Compound & Space group & Method & Optical reflectivity R at 450 nm [%] & Optical reflectivity R at 550 nm [%] & Optical reflectivity R at 633 nm [%] & Optical reflectivity R at 650 nm [%] \\
\hline
CaHfTaIr2 & I-4m2 & r²SCAN & 36 & 41 & 46 & 46 \\
Ba$_2$S$_3$SeTi & Immm, no. 71 & r2SCAN+rVV10 & 32 & 42 & 41 & 39 \\
Co$_2$GaMnN & P4/mmm, no. 123 & r²SCAN & 42 & 43 & 47 & 48 \\
Rh3Ir2Pt & P4/mmm & r²SCAN & 76 & 79 & 79 & 79 \\
Ca2Ir2InSn3 & Cm & r²SCAN & 43 & 45 & 47 & 49 \\
HfPtCu & I4mm & r²SCAN & 42 & 42 & 41 & 41 \\
NOY$_2$ & C2/c, no. 15 & r²SCAN & 8 & 80 & 88 & 89 \\
Ag$_3$Au$_4$Mg & I4/mmm, no. 139 & r²SCAN & 62 & 76 & 85 & 86 \\